CsCl-type LiAg [Pm-3m] / CHGNet 0.3.0 (machine-learned potential) / cell volume (2 atoms): 32.69 Å³
BaLuO6Br [P312] / SevenNet-l3i5 (machine-learned potential) / cell volume (Z = 1): 147.1 Å³ / volume per atom: 16.34 Å³
Si2GeO6 [C2] / r²SCAN / cell volume: 233.0 Å³ / number of atoms in the cell: 18 / volume per atom: 12.95 Å³
titanium silicide (Ti₂Si) [I4/mcm] / LDA / cell volume (Z = 4): 176.5 Å³
Cu₂AgAl intermetallic [Fm-3m] / PBEsol / cell volume (Z = 4): 216.5 Å³
TiSi3TaC5 [P3m1] / GAM / cell volume: 115.9 Å³ / number of formula units Z: 1
SiSn [P63mc] / GFN1-xTB (tight binding) / cell volume: 330.4 Å³ / number of atoms in the cell: 12 / volume per atom: 27.54 Å³
Sb3Ga4P6As [R3m] / r²SCAN / cell volume (hexagonal axes): 1077 Å³ / number of atoms in the cell: 42
calcium yttrium neptunium nitride (Ca₂YNpN₄) [P2/m] / r²SCAN / cell volume: 118.6 Å³ / number of atoms in the cell: 8
LuHg3 [P63/mmc] / r2SCAN+rVV10 / cell volume (Z = 2): 176.2 Å³
Sr₂PtCu intermetallic [R3m] / optB88-vdW / cell volume (hexagonal axes): 373.3 Å³ / number of atoms in the cell: 12 / volume per atom: 31.10 Å³
hafnium niobium tin sulfide (HfNbSnS₆) [R3] / rVV10 / cell volume (hexagonal axes): 617.3 Å³ / number of formula units Z: 3
Ag2Au3 [P4/m] / PBEsol / cell volume (Z = 2): 168.2 Å³
indium gallium sulfide (In₇GaS₈) [Pm] / r2SCAN+rVV10 / cell volume: 374.9 Å³ / number of formula units Z: 1 / volume per atom: 23.43 Å³
calcium zinc phosphide (CaZn₂P₂) [C2/m] / PBEsol / cell volume: 184.9 Å³ / number of atoms in the cell: 10 / volume per atom: 18.49 Å³
La2OS2 [Pnma] / SevenNet-l3i5 (machine-learned potential) / cell volume: 466.8 Å³ / number of formula units Z: 4
thorium nickel hydride (ThNi₂H₂) [P6/mmm] / MS2 / cell volume: 55.04 Å³ / number of formula units Z: 1
Cu₄Ge₂HI₄Br [P3m1] / HSE06+D3 / cell volume (Z = 1): 293.4 Å³
MgY₂Cu₂ intermetallic [P4/mbm] / PBEsol / cell volume: 208.3 Å³ / number of formula units Z: 2
zirconium diselenide (ZrSe₂) [Pca2₁] / WC / cell volume: 271.2 Å³ / number of atoms in the cell: 12
molybdenum triboride (MoB₃) [R-3m] / HSE06 / cell volume (hexagonal axes): 216.3 Å³ / number of formula units Z: 6
terbium yttrium antimonide (TbYSb₂) [P-3m1] / r2SCAN+rVV10 / cell volume: 122.2 Å³ / number of atoms in the cell: 4 / volume per atom: 30.54 Å³
In₂PN [P-4m2] / r2SCAN+D3(BJ)-ATM / cell volume (Z = 1): 80.18 Å³ / volume per atom: 20.04 Å³
Cu₄ZnCdGe₂S₄Te₄ [P1] / r²SCAN / cell volume: 371.6 Å³ / number of formula units Z: 1 / volume per atom: 23.22 Å³
ordered Sc₀.₂₅In₀.₇₅N [P3m1] / PET-OMAD-S (machine-learned potential) / cell volume (8 atoms): 121.2 Å³ / volume per atom: 15.15 Å³
magnesium cadmium mercury sulfide (MgCdHg₄S₆) [Cm] / PET-MAD-S 1.6 (machine-learned potential) / cell volume: 610.9 Å³ / number of atoms in the cell: 24 / volume per atom: 25.45 Å³
magnesium zirconium nitride (MgZr₄N₅) [Immm] / BEEF-vdW / cell volume: 238.6 Å³ / number of formula units Z: 2
arsenic (As) [C2/m] / HSE06+D3(BJ) / cell volume (4 atoms): 80.75 Å³ / volume per atom: 20.19 Å³
NbNi2Si2 [I4/mmm] / r²SCAN / cell volume (10 atoms): 127.6 Å³
LiMoSbO₆ [Pbcn] / r²SCAN / cell volume: 405.0 Å³ / number of formula units Z: 4 / volume per atom: 11.25 Å³
Ca₂ThAs₂Br₂ [R-3m] / r2SCAN+rVV10 / cell volume (hexagonal axes, 21 atoms): 617.2 Å³
TaNbVW intermetallic [F-43m] / r2SCAN+D3(BJ) / cell volume (16 atoms): 255.4 Å³